DFT results

Formula, Symmetry, Method, Electron band mass [m₀]
Ba₂BiNbO₆, I4/m, DFT-r2SCAN, 0.61